DFT results

Q: What does PBEsol+DMFT give for delta-Al3Ni2 (P-3m1) (+4.5% shear strain between [1-100] and [11-20])?
A: The Sommerfeld parameter γ is 3.425 mJ/(mol K²).

Q: What does r²SCAN give for monoclinic Pt₃Si (#12)?
A: The entropy of lattice vibrations at 50 K is 20.4 J/(mol K), the entropy of lattice vibrations at 100 K is 56.4 J/(mol K), the entropy of lattice vibrations at 200 K is 110.4 J/(mol K), the entropy of lattice vibrations at 298 K is 146.4 J/(mol K), the entropy of lattice vibrations at 600 K is 214.0 J/(mol K) and the entropy of lattice vibrations at 1000 K is 264.4 J/(mol K).

Q: What does r²SCAN give for tetragonal V₅Ga₃ (#119)?
A: The energy above the ground-state hull is 60 meV atom⁻¹, the cohesion energy is 4.21 eV/atom, the electronic density of states at the Fermi level N(EF) is 0.48 per eV per atom, the unrenormalised electronic heat capacity coefficient is 9.12 mJ/(mol K²) and the crystallographic density Dx is 7.07 g/cc.

Experiment gives CoAl (cubic, Pm-3m) a standard entropy of 54.4 J/(mol K) (298 K).
Task: estimate the r²SCAN result for rhombohedral cobalt monoaluminide (CoAl) (#166).
Answer: direction-averaged CLTE at 300 K 8.460 ppm/°C, Grüneisen parameter at 300 K 1.600, heat capacity Cp at 300 K 43.32 J/(mol K) and absolute entropy at 298.15 K 40.78 J/(mol K)